Simulation summary

CaInBi (space group Pnma, orthorhombic); r2SCAN+rVV10; magnitude of e²qQ/h at the In site 204 MHz; highest-frequency In NQR line 33.0 MHz; principal component of the electric field gradient at the bismuth site 49.8 ×10²¹ V/m²; η of the EFG at Bi 0.50; magnitude of e²qQ/h at the Bi site 508 MHz; highest-frequency Bi NQR line 83.0 MHz
TaNbRu2Sb2 (space group Pm); r2SCAN; ΔE$_{f}$ -0.5 eV/atom
SrAgZn2Al (space group Imm2); r2SCAN; principal component of the electric field gradient at the strontium site 2.12 ×10²¹ V/m²; η of the EFG at Sr 0.49; magnitude of e²qQ/h at the Sr site 15.6 MHz; highest-frequency Sr NQR line 2.55 MHz; principal component of the electric field gradient at the silver site 3.64 ×10²¹ V/m²; η of the EFG at Ag 0.26
Ge$_{2}$AsTe$_{4}$ (space group C2/m, monoclinic); r2SCAN+rVV10; elastic stiffness constant C$_{44}$ 22.0 GPa; elastic stiffness constant C$_{55}$ 26.9 GPa; elastic stiffness constant C$_{66}$ 19.9 GPa; elastic stiffness constant C$_{15}$ 2.5 GPa; elastic stiffness constant C$_{25}$ -0.8 GPa; elastic stiffness constant C$_{35}$ 9.8 GPa
Pm-3m SrTiO3(110) on Imma Ca3GeO(121); r2SCAN+rVV10; work of separation 1.09 J/m2; smallest cross-interface atomic separation 2.28 Å
Rb2CuTaSe4 (space group Fddd), Ti on Ta's site; r2SCAN+rVV10 with HSE06 band edges (remark: further charges may be stable); E(0/−) - E$_{VBM}$ 0.96 eV; E$_{CBM}$ - E(0/−) 1.95 eV
4H-SiC (space group P63mc), S on C's site next to interstitial C; HSE06 (remark: S_C–C_i(+2) is lower with its parts further apart); magnetic moment (q = +2) 0 μ_B
Rb$_{2}$Se$_{2}$ (space group P$\bar{6}$2m, hexagonal), substitutional arsenic impurity at the selenium site (As$_\text{Se}$), Wyckoff position 4h (1/3, 2/3, 0.2), at the chemical potential limit that most favours the defect; r2SCAN+rVV10 with HSE06 band edges; defect formation energy of the +1 charge state for E$_{F}$ at the valence band edge 1.47 eV; defect formation energy of the 0 charge state for E$_{F}$ at the valence band edge 2.01 eV; defect formation energy of the -1 charge state for E$_{F}$ at the valence band edge 3.82 eV
CaCoRuO$_{6}$ (space group P312, trigonal); PBEsol+U; maximum TSM electromechanical coupling k² 3.1 %; largest effective transverse piezoelectric coefficient of a clamped film 0.90 C m⁻²; maximum thin-film energy harvesting figure of merit 3.6 GPa
CuZn2AlTe4 (space group I-4); HSE06; calculated lowest direct bandgap 2.04 eV; calculated E$_{g}$ (with SOC) 1.79 eV
InGaZnO$_{4}$ (space group P2/m, monoclinic), interstitial fluorine (F$_\text{i}$), chemically ordered alloy; PBE0 (remark: F_i(+1) can rearrange into a lower defect; F_i can rearrange into a lower defect); E(2+/+) - E$_{VBM}$ 0.41 eV; E(+/0) - E$_{VBM}$ 0.80 eV
Tl$_{2}$S (space group P31m, trigonal); r2SCAN+rVV10; shear modulus 10.7 GPa; Young modulus 27.7 GPa; Poisson's ratio 0.29; density 8.43 g/cm^3; bulk modulus B 22.1 GPa; A$_{U}$ 2.4; vs measured: Tl2S (carlinite, R-3): density 8.39 g/cm³ (single crystal)
Sr$_{2}$SnBi$_{4}$ (space group P$\bar{4}$m2, tetragonal); r2SCAN+rVV10; perceptual lightness L* 70; a* 7; CIE 1976 b* coordinate -12; C* (CIELAB color) 14
BaSr$_{2}$Bi$_{2}$ (space group P$\bar{3}$m1, trigonal); r2SCAN and r2SCAN+rVV10; high-frequency dielectric constant 7.89; ε$_{ion}$ 6.03; index of refraction (n) 2.81; double refraction 0.108; normal-incidence reflectance below the band gap 0.226; α$_{e}$ 36.4 Å³ per formula unit
ScV(PO4)2 (space group C2/m), at 600 K; r2SCAN+U; phonon frequency below which 50% of the heat is carried for a grain size of 100 nm 115 cm-1; phonon frequency below which 90% of the heat is carried for a grain size of 100 nm 321 cm-1
SrSb$_{2}$O$_{6}$(11$\bar{2}$0)/YCrO$_{3}$(110) interface; r2SCAN+rVV10 with HSE06 band edges; VBM of SrSb$_{2}$O$_{6}$ relative to YCrO$_{3}$ -1.93 eV; CBM of SrSb$_{2}$O$_{6}$ relative to YCrO$_{3}$ -1.51 eV
BaPr$_{2}$FeS$_{5}$ (space group I4/mcm, tetragonal); r2SCAN; elastic stiffness constant C$_{11}$ 109 GPa; elastic stiffness constant C$_{12}$ 46.5 GPa; elastic stiffness constant C$_{13}$ 40.8 GPa; elastic stiffness constant C$_{33}$ 114 GPa; elastic stiffness constant C$_{44}$ 38.4 GPa; elastic stiffness constant C$_{66}$ 42.4 GPa
Cu$_{2}$AuZn$_{3}$ (space group Cmmm, orthorhombic); r2SCAN; principal component of the electric field gradient at the copper site 1.58 ×10²¹ V/m²; η of the EFG at Cu 0.06; magnitude of e²qQ/h at the Cu site 8.41 MHz; highest-frequency Cu NQR line 4.21 MHz
OsSbS (space group P2$_{1}$/c, monoclinic), (001) surface plane, Sb termination above S; r2SCAN; workfunction 4.7 eV
BiAl2Se4 (space group P4/nnc), nitrogen substitutional on selenium (N_Se), at the defect's most favorable μ limit; r2SCAN+rVV10 with HSE06 band edges (remark: further charges may be stable); midgap formation energy 2.14 eV
CuMgO2 (space group I41/amd, no. 141); r2SCAN; Cu-projected ⟨ω$_{ph}$⟩ 213 cm-1; Mg-projected ⟨ω$_{ph}$⟩ 332 cm-1; O-projected ⟨ω$_{ph}$⟩ 430 cm-1
FeCoAs$_{4}$ (space group P2/m, monoclinic); r2SCAN; site-averaged Fe spin moment (incl. induced contributions) 0.61 μ_B; site-averaged Co spin moment (incl. induced contributions) 0.63 μ_B
Y$_{3}$Cu (space group P4/mmm, tetragonal); r2SCAN; phonon contribution to the basal-plane electrical resistivity at room temperature 72.34 uOhm cm; c-axis resistivity due to electron-phonon scattering at room temperature 225.8 uOhm cm; electron-phonon coupling parameter 0.894; electron MFP at room temperature 1.704 nm
Sr$_{3}$Fe$_{2}$GeO$_{9}$ (space group P$\bar{3}$m1, trigonal); r2SCAN+U; density of states at the Fermi level 0.18 per eV per atom